CaEu2TeO6 (space group R-3) | r2SCAN | nearest-neighbour Te–O distance: 1.94 angstrom | nearest-neighbour Ca–O distance: 2.29 angstrom | nearest-neighbour Eu–O distance: 2.48 angstrom
RbOs2O6 (space group Fd-3m) | BEEF-vdW | formation energy: -1.20 eV/atom
ScVCoB$_{6}$ (space group Pmma) | the RPA on the bulk modulus (on r²SCAN's orbitals) | bulk modulus K calculated within the RPA: 237 GPa
cubic TiRe(100) on cubic CoO(100) | r²SCAN+rVV10 (remark: this method failed a lab check: work of separation) | W$_{sep}$: 4.91 J m⁻²